{"compound": "diammonium hexafluorotitanate", "space_group": "P3̄m1", "method": "the Bethe-Salpeter equation for an X-ray absorption spectrum (on r2SCAN's bands)", "BSE absorption cross-section at the first N K-edge peak [Mb]": 9.04}